Formula; Symmetry; Theory; Strongest infrared line [cm-1]; Strongest infrared line's intensity [km/mol]; Total infrared intensity [km/mol]; Highest polar longitudinal frequency [cm-1]
orthorhombic Ca₃SbP; Pmmn; r²SCAN+rVV10 and r²SCAN; 226; 660; 2363; 317
NASICON-type RbSn₂(PO₄)₃; -; r2SCAN; 1051; 5854; 14024; 1223